DFT results

At the r2SCAN meta-GGA level, AgPO4 (C2/c, monoclinic) shows an energy separation between the two highest valence bands of 0.01 eV.